Computed values

At the DFT-r2SCAN level, NaCaI3 (R3c) shows a net magnetization of 0.00 μB/atom. At the DFT-r2SCAN level, gadolinium fluorosulfide (P4/nmm) shows a net magnetization of 0.00 μB/atom. At the DFT-r2SCAN level, Y5Fe2Ag2 (Cmce) shows a net magnetization of 0.00 μB/atom. According to LDA (VWN), TaCo3 (Fmmm) has a net magnetization of 0.52 μB/atom.